DFT results

Formula	Space group	Case	Method	Result
monoclinic C₃H₆NSb	C2/c	external pressure of 2 GPa	rVV10	calculated smallest direct gap 3.259 eV
trigonal InGa₃P₄	P3m1	(10-10) in-plane biaxial strain of -3.6%	r2SCAN0	calculated smallest direct gap 2.123 eV; energy relative to the unstrained cell 34.64 meV/atom; mean in-plane stress, positive in tension -7.492 GPa
SrMg2O3	Immm	-	GAM	calculated smallest direct gap 3.344 eV
Na2Sb2STe2Se	P1	-	DFT (PBEsol)	calculated smallest direct gap 0.299 eV
rhombohedral MgCd₃S₂Se₂	R3m	external pressure of 1.5 GPa	vdW-DF3-opt1	calculated smallest direct gap 0.764 eV
monoclinic In₃AlN₄	Cm	-	mBJ	calculated smallest direct gap 0.858 eV
trigonal CsK₂At₃(10-10)	P-3m1	18.1 Å thick layer	DFT (PBEsol)	calculated smallest direct gap 2.208 eV
monoclinic Sr₂AgAuO₄	C2/m	(100) in-plane biaxial strain of +1%	DD-RSH-CAM	calculated smallest direct gap 2.479 eV